Computed values

## VHf3Te8 [R-3m, No. 166]
rev-vdW-DF2 results
unit-cell volume (hexagonal axes, 36 atoms): 1059 Å³